Computed values

At the PBEsol+DMFT level, tetragonal Y3Fe2Zn [P4/mmm] shows an electronic specific heat coefficient of 133.62 mJ/(mol K²).
According to r2SCAN, SrLa2Ga2 [P4/mbm] has an E_hull of 71 meV atom⁻¹, an E_coh per atom of 3.55 eV atom⁻¹, a Fermi-level density of states of 0.72 per eV per atom, an unenhanced Sommerfeld coefficient γ of 8.55 mJ/(mol K²) and a ρ_calc of 5.39 g/cm^3.
At the r2SCAN level, Zr2Pt9Ga [P4/mmm] shows an E_hull of 0.0 meV atom⁻¹, an E_coh per atom of 6.36 eV atom⁻¹, a Fermi-level density of states of 0.33 per eV per atom, an unenhanced Sommerfeld coefficient γ of 9.2 mJ/(mol K²), a ρ_calc of 17.55 g/cm^3 and a formation energy per atom including spin-orbit coupling of -0.880 eV atom⁻¹.
At the r2SCAN+U level, Ba2CrWO6 [I4/mmm] shows a vib. entropy (50 K) of 22 J/(mol K), a vib. entropy (100 K) of 73 J/(mol K), a vib. entropy (200 K) of 168 J/(mol K), a vib. entropy (298 K) of 243 J/(mol K), a vib. entropy (600 K) of 398 J/(mol K) and a vib. entropy (1000 K) of 521 J/(mol K).
At the r2SCAN+rVV10 level, a-Ge5Sb8Te37S50 (remark: a learned potential made the glass) shows a vibrational entropy at room temperature of 4.86 k_B per atom and a phonon zero-point energy of 30.0 meV atom⁻¹.
According to r2SCAN, monoclinic Mg2Pd3O8 [C2/m] has a constant-volume heat capacity at 50 K of 21 J/(mol K), a constant-volume heat capacity at 100 K of 70 J/(mol K), a constant-volume heat capacity at 200 K of 173 J/(mol K), a constant-volume heat capacity at 298 K of 234 J/(mol K), a constant-volume heat capacity at 600 K of 296 J/(mol K) and a constant-volume heat capacity at 1000 K of 313 J/(mol K).
At the r2SCAN level, tetragonal YFe4Sn6 [I-42m] shows an E_hull of 158 meV atom⁻¹, an E_coh per atom of 3.87 eV atom⁻¹, a Fermi-level density of states of 0.36 per eV per atom, an unenhanced Sommerfeld coefficient γ of 9.3 mJ/(mol K²), a ρ_calc of 7.53 g/cm^3 and a formation energy per atom including spin-orbit coupling of -0.015 eV atom⁻¹.
According to r2SCAN+rVV10, a-Zr0.92La0.08O1.627N0.222 (remark: a learned potential made the glass) has a vibrational entropy at room temperature of 2.31 k_B per atom and a phonon zero-point energy of 67.0 meV atom⁻¹.
According to PBEsol+DMFT, orthorhombic Cu2Ni [Cmcm] (cell parameters taken from Cu2Al) has an electronic specific heat coefficient of 6.090 mJ/(mol K²).
At the r2SCAN level, rhombohedral YRu2RhGa4 [R-3m] shows an E_hull of 75 meV atom⁻¹, an E_coh per atom of 4.74 eV atom⁻¹, a Fermi-level density of states of 0.42 per eV per atom, an unenhanced Sommerfeld coefficient γ of 8.00 mJ/(mol K²) and a ρ_calc of 8.64 g/cm^3.
According to PBEsol+DMFT, orthorhombic LaCoNi [Imma] has an electronic specific heat coefficient of 11.052 mJ/(mol K²).
At the PBEsol+DMFT level, tetragonal Sc4RuCo [P4/mmm] (under biaxial strain of +0.5% in the (001) plane) shows an electronic specific heat coefficient of 17.670 mJ/(mol K²).
According to r2SCAN, paralstonite BaCa(CO3)2 has a constant-volume heat capacity at 50 K of 35 J/(mol K), a constant-volume heat capacity at 100 K of 90 J/(mol K), a constant-volume heat capacity at 200 K of 137 J/(mol K), a constant-volume heat capacity at 298 K of 162 J/(mol K), a constant-volume heat capacity at 600 K of 208 J/(mol K) and a constant-volume heat capacity at 1000 K of 231 J/(mol K).
At the r2SCAN level, rhombohedral Hf3Ni8Ga [R3m] shows an E_hull of 75 meV atom⁻¹, an E_coh per atom of 5.39 eV atom⁻¹, a Fermi-level density of states of 0.64 per eV per atom, an unenhanced Sommerfeld coefficient γ of 18.1 mJ/(mol K²), a ρ_calc of 11.4 g/cm^3 and a formation energy per atom including spin-orbit coupling of -0.465 eV atom⁻¹.
According to a learned potential, harmonic, at constant volume, on a structure that the potential relaxed and DFT didn't, La5Rh3 [I-4] has a harmonic heat capacity at 298 K by a learned potential of 196.0 J/(mol K).
According to r2SCAN, tetragonal BaAl2Te4 [I422] has an absolute entropy at 298.15 K of 292.11 J/(mol K).
At the r2SCAN level, orthorhombic TaWB [Cmcm] shows an E_hull of 21 meV atom⁻¹, an E_coh per atom of 7.96 eV atom⁻¹, a Fermi-level density of states of 0.29 per eV per atom, an unenhanced Sommerfeld coefficient γ of 2.04 mJ/(mol K²), a ρ_calc of 16.22 g/cm^3 and a formation energy per atom including spin-orbit coupling of -0.592 eV atom⁻¹.
At the r2SCAN level, rhombohedral Tl2AcPu3O12 [R-3m] shows a vib. entropy (50 K) of 95 J/(mol K), a vib. entropy (100 K) of 207 J/(mol K), a vib. entropy (200 K) of 392 J/(mol K), a vib. entropy (298 K) of 531 J/(mol K), a vib. entropy (600 K) of 814 J/(mol K) and a vib. entropy (1000 K) of 1035 J/(mol K).
At the r2SCAN level, β-NaFeO2-type ZnGeN2 shows a constant-volume heat capacity at 50 K of 8.8 J/(mol K), a constant-volume heat capacity at 100 K of 27.6 J/(mol K), a constant-volume heat capacity at 200 K of 53.6 J/(mol K), a constant-volume heat capacity at 298 K of 70.4 J/(mol K), a constant-volume heat capacity at 600 K of 90.0 J/(mol K) and a constant-volume heat capacity at 1000 K of 96.0 J/(mol K).
At the r2SCAN level, tetragonal BaIr2P2 [I4/mmm] shows a vib. entropy (50 K) of 23.0 J/(mol K), a vib. entropy (100 K) of 62.0 J/(mol K), a vib. entropy (200 K) of 124.0 J/(mol K), a vib. entropy (298 K) of 167.5 J/(mol K), a vib. entropy (600 K) of 250.5 J/(mol K) and a vib. entropy (1000 K) of 313.5 J/(mol K).
At the r2SCAN level, orthorhombic Y(CN2)F [Cmcm] shows a vib. entropy (50 K) of 4.0 J/(mol K), a vib. entropy (100 K) of 19.5 J/(mol K), a vib. entropy (200 K) of 56.5 J/(mol K), a vib. entropy (298 K) of 88.5 J/(mol K), a vib. entropy (600 K) of 157.0 J/(mol K) and a vib. entropy (1000 K) of 214.0 J/(mol K).
At the r2SCAN level, orthorhombic Y6ZnGa2 [Immm] shows an E_hull of 24 meV atom⁻¹, an E_coh per atom of 3.97 eV atom⁻¹, a Fermi-level density of states of 0.56 per eV per atom, an unenhanced Sommerfeld coefficient γ of 11.79 mJ/(mol K²) and a ρ_calc of 5.05 g/cm^3.
According to PBEsol+DMFT, Zr4RuCu [Cmmm] (-1% biaxial strain in the (100) plane) has an electronic specific heat coefficient of 8.232 mJ/(mol K²).
According to r2SCAN, Ba3Pt2Ga9 [Immm] has an E_hull of 92 meV atom⁻¹, an E_coh per atom of 3.64 eV atom⁻¹, a Fermi-level density of states of 0.38 per eV per atom, an unenhanced Sommerfeld coefficient γ of 12.6 mJ/(mol K²), a ρ_calc of 7.42 g/cm^3 and a formation energy per atom including spin-orbit coupling of -0.563 eV atom⁻¹.